Simulation summary

- Br₄CaRa (space group #12): SG4 mean clamped-ion dielectric constant 3.432, mean long-wavelength refractive index 1.853